## Ba₂Gd₂Si₄O₁₃ (C2/c, No. 15), T/K = 300
r2SCAN meta-GGA results
force from third-order IFCs as % of that from second-order IFCs at classical thermal displacements: 14
percent of heat-carrying phonon scattering due to four-phonon processes: 7
coherence contribution to lattice thermal conductivity in percent: 13

## Zn2MnPd2O8 (C2/m), at 600 K
r2SCAN meta-GGA results
force from third-order IFCs as % of that from second-order IFCs at classical thermal displacements: 20
percent of heat-carrying phonon scattering due to four-phonon processes: 15
coherence contribution to lattice thermal conductivity in percent: 9

## Zr₂Pt₂GaSb (I-42d, No. 122), T/K = 600
r2SCAN meta-GGA results
force from third-order IFCs as % of that from second-order IFCs at classical thermal displacements: 19
percent of heat-carrying phonon scattering due to four-phonon processes: 8
coherence contribution to lattice thermal conductivity in percent: 6

## Gd₃FeAlS₇ (P6₃, No. 173), T/K = 300
r2SCAN meta-GGA results
force from third-order IFCs as % of that from second-order IFCs at classical thermal displacements: 19
percent of heat-carrying phonon scattering due to four-phonon processes: 19
coherence contribution to lattice thermal conductivity in percent: 40

## Sc₂VO₄(AsO₄) (I-4m2, No. 119), T/K = 300
r2SCAN meta-GGA results
force from third-order IFCs as % of that from second-order IFCs at classical thermal displacements: 14
percent of heat-carrying phonon scattering due to four-phonon processes: 11
coherence contribution to lattice thermal conductivity in percent: 16

## Ca₂SnS₄ (Pnma, No. 62), T/K = 600
r²SCAN+rVV10 results
force from third-order IFCs as % of that from second-order IFCs at classical thermal displacements: 28
percent of heat-carrying phonon scattering due to four-phonon processes: 15
coherence contribution to lattice thermal conductivity in percent: 17

## GaF₃ (gallium trifluoride) (Cmcm, No. 63), T/K = 300
r2SCAN meta-GGA results
force from third-order IFCs as % of that from second-order IFCs at classical thermal displacements: 18
percent of heat-carrying phonon scattering due to four-phonon processes: 9
coherence contribution to lattice thermal conductivity in percent: 10

## TiRu₃O₈ (Immm, No. 71), T/K = 600
r2SCAN meta-GGA results
force from third-order IFCs as % of that from second-order IFCs at classical thermal displacements: 20
percent of heat-carrying phonon scattering due to four-phonon processes: 14
coherence contribution to lattice thermal conductivity in percent: 8